Computed values

formula; functional; remark; result; experiment
cubic Rb3AuO(110)/cubic Cs2TeCl6(110) interface; r2SCAN+rVV10; -; "ideal work of separation (W_sep) 0.42 J/m²; closest atomic contact across the interface 3.13 Å"; -
hexagonal SrAg5(10-10)/orthorhombic CuTe(001) interface; r2SCAN+rVV10; -; "ideal work of separation (W_sep) 1.09 J/m²; closest atomic contact across the interface 2.82 Å; contact potential difference V_CPD -1.58 eV"; -
cubic GeTe(110)/monoclinic Cu2GeS3(010) interface; r2SCAN+rVV10; -; "ideal work of separation (W_sep) 0.410 J/m²; closest atomic contact across the interface 2.42 Å; interfacial dipole shift -0.300 eV"; -
rhombohedral Ti2O3(0001)/cubic YSb(100) interface; r2SCAN+rVV10; -; "ideal work of separation (W_sep) 1.16 J/m²; closest atomic contact across the interface 2.56 Å; contact potential difference V_CPD -0.42 eV"; -
P-3m1 TiS2(0001) on P63/mmc WSe2(0001); r2SCAN+rVV10; -; "ideal work of separation (W_sep) 0.395 J/m²; closest atomic contact across the interface 3.51 Å; interfacial dipole shift 0.928 eV"; -
tetragonal Nb4O5(101)/monoclinic GeS2(001) interface; r2SCAN+rVV10; this method failed a lab check: work of separation; ideal work of separation (W_sep) 1.44 J/m²; -
ferroelectric orthorhombic HfO2(100)/orthorhombic LaBO3(101) interface; r2SCAN+rVV10; -; "ideal work of separation (W_sep) 1.48 J/m²; closest atomic contact across the interface 1.55 Å; interfacial dipole shift 1.63 eV"; -
tetragonal Pt2Si(100)/monoclinic Ba2ZnO3(001) interface; r2SCAN+rVV10; this method failed a lab check: work of separation; ideal work of separation (W_sep) 1.45 J/m²; -
P213 ZrOS(110) on I-42d CuAlSe2(110); r2SCAN+rVV10; -; "ideal work of separation (W_sep) 1.24 J/m²; closest atomic contact across the interface 1.89 Å; interfacial dipole shift -0.345 eV"; -
hexagonal ZnO(10-10)/monoclinic LaNbO4(110) interface, lattice match 2; r2SCAN+rVV10; -; "ideal work of separation (W_sep) 1.30 J/m²; closest atomic contact across the interface 1.96 Å; interfacial dipole shift 1.75 eV"; -
cubic Lu2Ti2O7(100)/cubic RbBr(100) interface; r2SCAN+rVV10; -; "ideal work of separation (W_sep) 0.586 J/m²; closest atomic contact across the interface 2.55 Å; interfacial dipole shift 1.72 eV"; -
orthorhombic Ni2Si(101)/CsCl-type TiTc(111) interface; r2SCAN+rVV10; -; "ideal work of separation (W_sep) 4.57 J/m²; closest atomic contact across the interface 2.35 Å; contact potential difference V_CPD 0.29 eV"; -
I-42d AgGaTe2(110) on Fm-3m BaF2(110); r2SCAN+rVV10; -; "ideal work of separation (W_sep) 0.521 J/m²; closest atomic contact across the interface 1.89 Å; interfacial dipole shift 1.89 eV"; -
Pnma Sb2Se3(100) on P-4m2 InGaP2(100) [zincblende (110)]; r2SCAN+rVV10; -; "ideal work of separation (W_sep) 0.395 J/m²; closest atomic contact across the interface 2.81 Å; interfacial dipole shift -0.313 eV"; -
tetragonal CrO2(100)/face-centered cubic Al(100) interface; r2SCAN+rVV10; -; "ideal work of separation (W_sep) 3.94 J/m²; closest atomic contact across the interface 1.72 Å; contact potential difference V_CPD 2.07 eV"; -
W-ended tungsten carbide-structured WC(0001)–Ca(111) interface; r2SCAN+rVV10; -; "separation work 2.21 J/m²; adhesion energy Wad (capped at twice the metal's surface energy) 1.12 J/m²; contact angle 0 °; separation between the metal and substrate slabs 2.84 Å"; -
CuPd(110) on Mo-ended MoC(0001) (tungsten carbide structure); r2SCAN+rVV10; -; "separation work 4.23 J/m²; adhesion energy Wad (capped at twice the metal's surface energy) 3.90 J/m²; contact angle 0 °; separation between the metal and substrate slabs 2.24 Å"; -
P6/mmm YCo5(11-21) on Fm-3m TaN(100); r2SCAN+rVV10; -; "ideal work of separation (W_sep) 3.25 J/m²; closest atomic contact across the interface 2.00 Å; contact potential difference V_CPD 0.976 eV"; -
P-1 In4Sn3O12(001) on R-3m TlErS2(0001); r2SCAN+rVV10; -; "ideal work of separation (W_sep) 0.54 J/m²; closest atomic contact across the interface 2.38 Å; interfacial dipole shift 1.17 eV"; -
monoclinic HfO2(10-1)/hexagonal ZnO(10-10) interface; r2SCAN+rVV10; -; "ideal work of separation (W_sep) 1.83 J/m²; closest atomic contact across the interface 1.98 Å; interfacial dipole shift 0.407 eV"; -
zircon GdVO4(100)/orthorhombic Cu2ZnSiS4(010) interface; r2SCAN+rVV10; -; "ideal work of separation (W_sep) 0.806 J/m²; closest atomic contact across the interface 2.00 Å; interfacial dipole shift 0.0111 eV"; -
trigonal BeF2(10-10)/rhombohedral InBO3(10-11) interface, lattice match 2; r2SCAN+rVV10; -; "ideal work of separation (W_sep) 1.32 J/m²; closest atomic contact across the interface 1.63 Å"; -
orthorhombic AlInN2(100) [wurtzite (11-20)]/cuprite Cu2O(111) interface; r2SCAN+rVV10; -; "ideal work of separation (W_sep) 2.01 J/m²; closest atomic contact across the interface 1.77 Å; interfacial dipole shift 0.586 eV"; -
rock salt-structured NaCl(110)–Ir(001) interface; r2SCAN+rVV10; this method failed a lab check: a work of adhesion's change between two substrates; "separation work 0.84 J/m²; adhesion energy Wad (capped at twice the metal's surface energy) 0.84 J/m²; contact angle 140 °"; -
orthorhombic V3B4(112)/rhombohedral Bi2Se3(0001) interface; r2SCAN+rVV10; this method failed a lab check: work of separation; ideal work of separation (W_sep) 1.10 J/m²; -
rock salt-structured KCl(001)–Sr(111) interface; r2SCAN+rVV10; this method failed a lab check: a work of adhesion's change between two substrates; "separation work 0.20 J/m²; adhesion energy Wad (capped at twice the metal's surface energy) 0.20 J/m²; contact angle 123 °"; -
cubic Ir(111)/rhombohedral IrF3(01-12) interface; r2SCAN+rVV10; this method failed a lab check: work of separation; ideal work of separation (W_sep) 1.52 J/m²; -
Fm-3m TiC(100) on Fm-3m GeTe(100); r2SCAN+rVV10; this method failed a lab check: work of separation; ideal work of separation (W_sep) 0.94 J/m²; -
rhombohedral RbHoS2(11-20)/tetragonal Bi2O2Se(101) interface; r2SCAN+rVV10; -; "ideal work of separation (W_sep) 0.742 J/m²; closest atomic contact across the interface 2.22 Å; interfacial dipole shift 0.478 eV"; -
tetragonal AlInAs2(112) [zincblende (110)]/cubic antiperovskite Ca3PN(110) interface; r2SCAN+rVV10; -; "ideal work of separation (W_sep) 0.75 J/m²; closest atomic contact across the interface 2.68 Å"; -
rhombohedral LiRhO2(10-14)/tetragonal AgAlS2(101) interface; r2SCAN+rVV10; -; "ideal work of separation (W_sep) 1.38 J/m²; closest atomic contact across the interface 1.79 Å; interfacial dipole shift -1.91 eV"; -
SiO2(100) (rutile type)–Ni(111) interface; r2SCAN+rVV10; this method failed a lab check: a work of adhesion's change between two substrates; "separation work 0.65 J/m²; adhesion energy Wad (capped at twice the metal's surface energy) 0.65 J/m²; contact angle 138 °"; Ni on SiO2: work of adhesion 1.02 J/m² (liquid metal, sessile drop)